Computed values

At the r2SCAN + spin-orbit coupling level, C12H9BrClN3O4 (space group P-1) shows a valence spin splitting of 0.00 meV, a valence spin splitting coefficient α of 0.00 eV Å, a conduction spin splitting of 0.00 meV and a conduction spin splitting coefficient α of 0.00 eV Å.

At the r2SCAN meta-GGA level, NaLi2Np3S6 (space group C2/m) shows an electron density of states mass of 0.50 m_e, an effective density of conduction states at 300 K of 8.9e+18 per cm³, a distance to the next conduction band of its spin of 0.55 eV, a distance to the conduction bottom of the other spin of 0.64 eV, a hole mass of 1.0 m_e and a hole density of states mass of 1.5 m_e.

According to r2SCAN meta-GGA, the 119Sn Mössbauer spectrum of Ag6 Au1 Sn1 (space group No. 187) has an isomer shift against CaSnO3 or SnO2 (Sn) of 2.03 mm/s and a quadrupole splitting (Sn) of -0.02 mm/s.

According to DFT-LDA, Ti4MgSiC2 (space group P-6m2) has an energy of formation of -0.69 eV/atom.

At the r2SCAN meta-GGA level, Hf3 P4 V1 (space group No. 156) shows a density of states within about 0.2 eV of the Fermi level of 0.450 states/eV per atom and a spin polarisation near the Fermi level of 37.26 %.

At the r2SCAN+rVV10 level, C12H11ClN2O (space group No. 4) shows a nearest neighbours (H–N) of 1.04 Å, a nearest neighbours (C–H) of 1.08 Å, a nearest neighbours (C–O) of 1.25 Å, a nearest neighbours (C–N) of 1.31 Å, a nearest neighbours (C–C) of 1.36 Å and a nearest neighbours (C–Cl) of 1.74 Å.

At the r2SCAN meta-GGA level, hcp Dy shows a mean Bader basin volume (Dy) of 32.2 Å³.

According to HSE06 hybrid DFT, YFeGe2O7 (space group C2/m) has a computed band gap of 4.18 eV.

At the r2SCAN+rVV10 level, Ba3 Sb3 Y1 (space group No. 15) shows a bulk modulus of 35 GPa.

According to r2SCAN+U, Co19 Cu5 O32 (space group No. 8) has a nearest neighbours (Co–O) of 1.89 Å and a nearest neighbours (Cu–O) of 1.92 Å.

According to EAM (force field), Ag3 Cu5 (space group No. 65) has a volume of 14.3 Å³/atom.

At the r2SCAN meta-GGA level, Sr2Pb7O16 (space group R-3) shows a mean Bader basin volume (Sr) of 16.9 Å³, a mean Bader basin volume (Pb) of 14.1 Å³ and a mean Bader basin volume (O) of 13.8 Å³.

According to HSE12s, Al1 Co1 Ir1 Zr1 (space group No. 216) has a lowest optical phonon at the zone centre (negative if imaginary) of 162.5 cm⁻¹.

At the DFT (PBEsol) level, Cu4 Mg1 Zr1 (space group No. 216) shows a lowest optical phonon at the zone centre (negative if imaginary) of 114.9 cm⁻¹, an electron-phonon coupling constant λ of 0.174 and an electrons' mean free path at 300 K of 10.35 nm.

According to r2SCAN meta-GGA, Ti3BiTe (space group P21/m) has a width of the hyperbolic range of photon energy of 0.00 eV, a chroma C* of 4, a lightness L* of 73, a redness a* of 2, a yellowness b* of 3 and a least plasma energy over polarisations of 1.13 eV.

At the r2SCAN meta-GGA level, B2 Eu1 Ir2 La1 N2 (space group No. 99) shows a colour CIELAB (L*) of 71, a colour CIELAB (a*) of -1, a colour CIELAB (b*) of 11 and a colour CIELAB (C*) of 11.

At the r2SCAN meta-GGA level, B1 Co2 In2 La1 (space group No. 123) (remark: without LO-TO splitting) shows a top optical phonon of 431 cm-1.

According to r2SCAN+D3(BJ)-ATM, Vac_As⁰ (next to 1 Al and 3 Ga) in Al5 As4 Ga3 P4 (space group No. 160) (48-atom supercell, referenced to the pure elements) (remark: doubtful: it includes the strain energy of another functional's geometry) has a defect formation energy of 3.88 eV.

At the r2SCAN meta-GGA level, Hf2TaNbC4 (space group P2/m) shows a states at Fermi level with spin-orbit coupling of 0.30 per eV per atom and a cohesive energy with spin-orbit coupling of 7.95 eV/atom.

At the r2SCAN + spin-orbit coupling level, mobile holes (h⁺) in Li5 Nb1 O5 (space group No. 12) shows a Seebeck coefficient at 600 K (doping 1e+18 per cm³) of 811 μV/K, a Seebeck coefficient at 600 K (doping 1e+19 per cm³) of 612 μV/K, a Seebeck coefficient at 600 K (doping 1e+20 per cm³) of 415 μV/K and a Seebeck coefficient at 600 K (doping 1e+21 per cm³) of 221 μV/K.

According to r2SCAN meta-GGA, Be3 P2 (space group No. 137) has a mean electron mass of 0.30 m_e.

According to r2SCANh, thortveitite (Sc2Si2O7) (space group No. 12) (at p = 2.5 GPa) has a computed smallest direct gap of 6.240 eV.

According to r2SCAN meta-GGA, Co1 Ga4 Th1 (space group No. 63) has a unscreened plasma energy of free electrons of 4.01 eV, a least unscreened plasma energy over polarisations of 2.93 eV, a lowest plasmon of 14.80 eV, a plasmonic quality −ε1/ε2 at 633 nm of 0.01, a sunlight absorbed by an opaque piece of 38 % and a daylight through a 10 nm film of 17 %.

At the r2SCAN meta-GGA level, Na2 Sr2 Tl1 (space group No. 139) shows a field gradient Vzz (Na) of -0.10 ×10²¹ V/m², a field gradient's asymmetry (Na) of 0.00, a quadrupole coupling size (Na) of 0.259 MHz, a highest NQR line (Na) of 0.129 MHz, a field gradient Vzz (Sr) of 1.55 ×10²¹ V/m² and a field gradient's asymmetry (Sr) of 0.00.